First-principles data

| Compound | Space group | Case | Theory | Formation energy for EF in the middle of the band gap [eV] |
|---|---|---|---|---|
| monoclinic Sn₂P₂Se₆ | #14 | I_Se center, site 4e at 0.1 0.19 0.94, in the growth that favours it most | r2SCAN+rVV10 with HSE06 band edges | 1.58 |
| monoclinic NdEr₃S₆ | #11 | Hᵢ center, in the growth that favours it most | r2SCAN with HSE06 band edges | 1.11 |